| Crystal | Space group | Functional | Result |
|---|---|---|---|
| PuSn3 | Pm-3m | r²SCAN | absorptive part of the interband relative permittivity at 3 eV 15; absorptive part of the interband relative permittivity at 5 eV 7.7 |
| PaC2 | I4/mmm | r²SCAN | absorptive part of the interband relative permittivity at 3 eV 6.1; absorptive part of the interband relative permittivity at 5 eV 7.6 |
| Ca3Zn8Al | R3m | r²SCAN | absorptive part of the interband relative permittivity at 0.5 eV 151; absorptive part of the interband relative permittivity at 0.75 eV 85; absorptive part of the interband relative permittivity at 1 eV 53; absorptive part of the interband relative permittivity at 1.25 eV 41; absorptive part of the interband relative permittivity at 1.5 eV 36; absorptive part of the interband relative permittivity at 2 eV 24 |
| WTb3B7 | Cmcm | r²SCAN | absorptive part of the interband relative permittivity at 0.5 eV 56; absorptive part of the interband relative permittivity at 0.75 eV 27; absorptive part of the interband relative permittivity at 1 eV 23; absorptive part of the interband relative permittivity at 1.25 eV 19; absorptive part of the interband relative permittivity at 1.5 eV 15; absorptive part of the interband relative permittivity at 2 eV 14 |
| LaY2Sn7 | Cmmm | r²SCAN | absorptive part of the interband relative permittivity at 3 eV 12; absorptive part of the interband relative permittivity at 5 eV 6.7 |
| Ga2In7Sr3 | Cmmm | r²SCAN | absorptive part of the interband relative permittivity at 0.5 eV 92; absorptive part of the interband relative permittivity at 0.75 eV 47; absorptive part of the interband relative permittivity at 1 eV 31; absorptive part of the interband relative permittivity at 1.25 eV 25; absorptive part of the interband relative permittivity at 1.5 eV 26; absorptive part of the interband relative permittivity at 2 eV 24 |
| In2AgTi | P4/mmm | r²SCAN | absorptive part of the interband relative permittivity at 0.5 eV 58; absorptive part of the interband relative permittivity at 0.75 eV 41; absorptive part of the interband relative permittivity at 1 eV 20; absorptive part of the interband relative permittivity at 1.25 eV 20; absorptive part of the interband relative permittivity at 1.5 eV 24; absorptive part of the interband relative permittivity at 2 eV 21 |
| Bi2Y3Te | P-3m1 | r2SCAN+rVV10 | absorptive part of the interband relative permittivity at 3 eV 11; absorptive part of the interband relative permittivity at 5 eV 9.1 |